formula & space group & theory & g(EF) [per eV per atom] \\
\hline
neodymium palladium phosphide NdPdP & P6_3/mmc & r2SCAN & 0.30 \\
Ba-Zn-Ga compound BaZn2Ga & Amm2 & r2SCAN & 0.45 \\
Co-Al compound Co5Al & C2/m & r2SCAN & 0.86 \\
VMn3Rh4 & Pmmm & r2SCAN & 0.43 \\
Ni2SiAs & Pbca & r2SCAN & 0.36 \\
Th2CH2 & P-3m1 & r2SCAN & 0.22 \\
magnesium rhodium germanide Mg2Rh2Ge & P4/mbm & r2SCAN & 0.48 \\
thallium bismuth telluride Tl3BiTe & P2_1/m & r2SCAN+rVV10 & 0.061 \\
Ba-Cu-Ga compound BaCu2Ga & Pmmn & r2SCAN & 0.48 \\
vanadium copper gold carbide V4CuAuC2 & P-6m2 & r2SCAN & 0.71 \\
VCrZn4 & F-43m & r2SCAN & 0.47 \\
W-Ni-Rh compound W2NiRh & Pmm2 & r2SCAN & 0.64 \\
U-Co compound UCo & I2_13 & r2SCAN & 0.84 \\
Ba4PuNb3O12 & Im-3m & r2SCAN+U & 0.14 \\
Gd2Cu2Cd & P4/mbm & r2SCAN & 0.73 \\
Gd2RhGa4Ge2 & I4/mmm & r2SCAN & 0.28 \\